{"compound": "La₂SnTe", "space_group": "No. 141", "system": "temperature: 300, mass of: Te, mass: 300.0", "method": "Boltzmann equation in r2SCAN, with Te's mass set to 300", "average phonon linewidth-to-frequency ratio at 300 K from the r2SCAN Boltzmann transport equation with the mass of one element modified [%]": 0.56, "share of κ_lat due to interband phonon tunnelling at 300 K (r2SCAN, Boltzmann equation, mass substitution on one element) [%]": 1.96, "four-phonon scattering fraction for heat-carrying modes at 300 K from the Boltzmann transport equation with r2SCAN and an altered atomic mass for one element [%]": 11.5, "Λ50 at 300 K (phonon BTE, r2SCAN, mass of one element changed) [nm]": 44.8}
{"compound": "LiScVO₄", "space_group": "No. 74", "system": "temperature: 300, mass of: Li, mass: 60.0", "method": "Boltzmann equation in r2SCAN, with Li's mass set to 60", "average phonon linewidth-to-frequency ratio at 300 K from the r2SCAN Boltzmann transport equation with the mass of one element modified [%]": 3.42, "share of κ_lat due to interband phonon tunnelling at 300 K (r2SCAN, Boltzmann equation, mass substitution on one element) [%]": 12.32, "four-phonon scattering fraction for heat-carrying modes at 300 K from the Boltzmann transport equation with r2SCAN and an altered atomic mass for one element [%]": 10.5, "Λ50 at 300 K (phonon BTE, r2SCAN, mass of one element changed) [nm]": 10.8}